Sr$_3$Co(CN)$_3$ (#176), electron transport by r²SCAN + SOC (remark: The undoped crystal's own electrons and holes change the coefficient by 10 μV/K or more up to 10¹⁸ per cm³ at 900 K, and the second set's often at heavier doping and lower temperature too. Those values hang on the gap, and on giving electrons and holes the same relaxation time. r2SCAN usually makes a gap too narrow. HSE06 gives these bands a gap of 1.68 eV) → thermoelectric power at 900 K and a carrier density of 1e+18 cm⁻³ -610 μV K⁻¹, thermoelectric power at 900 K and a carrier density of 1e+19 cm⁻³ -430 μV K⁻¹, thermoelectric power at 900 K and a carrier density of 1e+20 cm⁻³ -237 μV K⁻¹, thermoelectric power at 900 K and a carrier density of 1e+21 cm⁻³ -79 μV K⁻¹
K$_3$Sb$_2$(NO$_3$)$_2$F$_7$ (#12), electron transport by r²SCAN + SOC → thermoelectric power at 900 K and a carrier density of 1e+18 cm⁻³ -739 μV K⁻¹, thermoelectric power at 900 K and a carrier density of 1e+19 cm⁻³ -541 μV K⁻¹, thermoelectric power at 900 K and a carrier density of 1e+20 cm⁻³ -341 μV K⁻¹, thermoelectric power at 900 K and a carrier density of 1e+21 cm⁻³ -130 μV K⁻¹
KTmS2 (R-3m), electrons by hybrid DFT (HSE06) → thermoelectric power at 900 K and a carrier density of 1e+18 cm⁻³ -678 μV K⁻¹, thermoelectric power at 900 K and a carrier density of 1e+19 cm⁻³ -480 μV K⁻¹, thermoelectric power at 900 K and a carrier density of 1e+20 cm⁻³ -285 μV K⁻¹, thermoelectric power at 900 K and a carrier density of 1e+21 cm⁻³ -117 μV K⁻¹
Rb$_2$PtF$_6$ (#164), electron transport by r²SCAN + SOC (remark: The electrons are so heavy that they may hop rather than move in bands, which the calculation assumes) → thermoelectric power at 900 K and a carrier density of 1e+18 cm⁻³ -845 μV K⁻¹, thermoelectric power at 900 K and a carrier density of 1e+19 cm⁻³ -647 μV K⁻¹, thermoelectric power at 900 K and a carrier density of 1e+20 cm⁻³ -448 μV K⁻¹, thermoelectric power at 900 K and a carrier density of 1e+21 cm⁻³ -247 μV K⁻¹
Mg2Ta2O7 (P-1), holes by HSE06 + SOC → thermoelectric power at 900 K and a carrier density of 1e+18 cm⁻³ 842 μV K⁻¹, thermoelectric power at 900 K and a carrier density of 1e+19 cm⁻³ 644 μV K⁻¹, thermoelectric power at 900 K and a carrier density of 1e+20 cm⁻³ 446 μV K⁻¹, thermoelectric power at 900 K and a carrier density of 1e+21 cm⁻³ 252 μV K⁻¹
Sc$_2$TeS$_2$ (#71), positive charge carriers (holes) by r²SCAN + SOC (remark: The undoped crystal's own electrons and holes change the coefficient by 10 μV/K or more up to 10¹⁸ per cm³ at 900 K, and the second set's often at heavier doping and lower temperature too. Those values hang on the gap, and on giving electrons and holes the same relaxation time. r2SCAN usually makes a gap too narrow. HSE06 gives these bands a gap of 1.43 eV) → thermoelectric power at 900 K and a carrier density of 1e+18 cm⁻³ 538 μV K⁻¹, thermoelectric power at 900 K and a carrier density of 1e+19 cm⁻³ 373 μV K⁻¹, thermoelectric power at 900 K and a carrier density of 1e+20 cm⁻³ 205 μV K⁻¹, thermoelectric power at 900 K and a carrier density of 1e+21 cm⁻³ 110 μV K⁻¹
Ba(BF4)(PF6) (P-62m), electrons by HSE06 + SOC → thermoelectric power at 900 K and a carrier density of 1e+18 cm⁻³ -574 μV K⁻¹, thermoelectric power at 900 K and a carrier density of 1e+19 cm⁻³ -377 μV K⁻¹, thermoelectric power at 900 K and a carrier density of 1e+20 cm⁻³ -189 μV K⁻¹
TeSe$_2$ (#5), electron transport by r²SCAN + SOC (remark: The undoped crystal's own electrons and holes change the coefficient by 10 μV/K or more up to 10¹⁹ per cm³ at 900 K, and the second set's often at heavier doping and lower temperature too. Those values hang on the gap, and on giving electrons and holes the same relaxation time. r2SCAN usually makes a gap too narrow. HSE06 gives these bands a gap of 1.05 eV) → thermoelectric power at 900 K and a carrier density of 1e+18 cm⁻³ -175 μV K⁻¹, thermoelectric power at 900 K and a carrier density of 1e+19 cm⁻³ -378 μV K⁻¹, thermoelectric power at 900 K and a carrier density of 1e+20 cm⁻³ -237 μV K⁻¹, thermoelectric power at 900 K and a carrier density of 1e+21 cm⁻³ -142 μV K⁻¹
CoIn$_3$ (#136), positive charge carriers (holes) by r²SCAN + SOC (remark: The undoped crystal's own electrons and holes change the coefficient by 10 μV/K or more up to 10²¹ per cm³ at 300 K, up to 10²¹ at 600 K and up to 10²¹ at 900 K, and the second set's often at heavier doping and lower temperature too. Those values, of which some even have their sign reversed, hang on the overlap, and on giving electrons and holes the same relaxation time) → thermoelectric power at 900 K and a carrier density of 1e+18 cm⁻³ -44 μV K⁻¹, thermoelectric power at 900 K and a carrier density of 1e+19 cm⁻³ -44 μV K⁻¹, thermoelectric power at 900 K and a carrier density of 1e+20 cm⁻³ -43 μV K⁻¹, thermoelectric power at 900 K and a carrier density of 1e+21 cm⁻³ -44 μV K⁻¹
CuMg2AlSe4 (I-42m), electrons by HSE06 + SOC → thermoelectric power at 900 K and a carrier density of 1e+18 cm⁻³ -424 μV K⁻¹, thermoelectric power at 900 K and a carrier density of 1e+19 cm⁻³ -233 μV K⁻¹, thermoelectric power at 900 K and a carrier density of 1e+20 cm⁻³ -88 μV K⁻¹
dysprosium platinum boride (DyPt3B) (P4mm, no. 99), valence-band holes by r²SCAN + SOC (remark: The undoped crystal's own electrons and holes change the coefficient by 10 μV/K or more up to 10²¹ per cm³ at 300 K, up to 10²¹ at 600 K and up to 10²¹ at 900 K, and the second set's often at heavier doping and lower temperature too. Those values, of which some even have their sign reversed, hang on the overlap, and on giving electrons and holes the same relaxation time. r2SCAN can close a real gap. In the DFT code and without spin-orbit coupling, HSE06 gives these bands no gap) → thermoelectric power at 900 K and a carrier density of 1e+18 cm⁻³ 0 μV K⁻¹, thermoelectric power at 900 K and a carrier density of 1e+19 cm⁻³ 0 μV K⁻¹, thermoelectric power at 900 K and a carrier density of 1e+20 cm⁻³ 1 μV K⁻¹, thermoelectric power at 900 K and a carrier density of 1e+21 cm⁻³ 6 μV K⁻¹
BiB$_2$O$_4$F (#145), positive charge carriers (holes) by r²SCAN + SOC (remark: The holes are so heavy that they may hop rather than move in bands, which the calculation assumes) → thermoelectric power at 900 K and a carrier density of 1e+18 cm⁻³ 850 μV K⁻¹, thermoelectric power at 900 K and a carrier density of 1e+19 cm⁻³ 651 μV K⁻¹, thermoelectric power at 900 K and a carrier density of 1e+20 cm⁻³ 453 μV K⁻¹, thermoelectric power at 900 K and a carrier density of 1e+21 cm⁻³ 253 μV K⁻¹
stannite CuZn2InS4 (I-42m), electrons by r²SCAN + SOC → thermoelectric power at 900 K and a carrier density of 1e+18 cm⁻³ -417 μV K⁻¹, thermoelectric power at 900 K and a carrier density of 1e+19 cm⁻³ -227 μV K⁻¹, thermoelectric power at 900 K and a carrier density of 1e+20 cm⁻³ -85 μV K⁻¹
rhombohedral NdOF (R-3m), electrons by hybrid DFT (HSE06) → thermoelectric power at 900 K and a carrier density of 1e+18 cm⁻³ -739 μV K⁻¹, thermoelectric power at 900 K and a carrier density of 1e+19 cm⁻³ -541 μV K⁻¹, thermoelectric power at 900 K and a carrier density of 1e+20 cm⁻³ -342 μV K⁻¹, thermoelectric power at 900 K and a carrier density of 1e+21 cm⁻³ -146 μV K⁻¹
Al$_{10}$Si$_2$O$_{19}$ (#6), electron transport by r²SCAN + SOC → thermoelectric power at 900 K and a carrier density of 1e+18 cm⁻³ -563 μV K⁻¹, thermoelectric power at 900 K and a carrier density of 1e+19 cm⁻³ -365 μV K⁻¹, thermoelectric power at 900 K and a carrier density of 1e+20 cm⁻³ -173 μV K⁻¹
PbTe (#194), electron transport by r²SCAN + SOC (remark: The undoped crystal's own electrons and holes change the coefficient by 10 μV/K or more up to 10¹⁹ per cm³ at 300 K, up to 10²⁰ at 600 K and up to 10²⁰ at 900 K, and the second set's often at heavier doping and lower temperature too. Those values, of which some even have their sign reversed, hang on the overlap, and on giving electrons and holes the same relaxation time. r2SCAN can close a real gap. HSE06 gives these bands no gap) → thermoelectric power at 900 K and a carrier density of 1e+18 cm⁻³ 1 μV K⁻¹, thermoelectric power at 900 K and a carrier density of 1e+19 cm⁻³ -3 μV K⁻¹, thermoelectric power at 900 K and a carrier density of 1e+20 cm⁻³ -45 μV K⁻¹, thermoelectric power at 900 K and a carrier density of 1e+21 cm⁻³ -64 μV K⁻¹